{"compound": "AlIn", "space_group": "Fdd2", "method": "PET-OMAD-S (machine-learned potential)", "E − E(Pmma ordering) [meV/atom]": -10.90}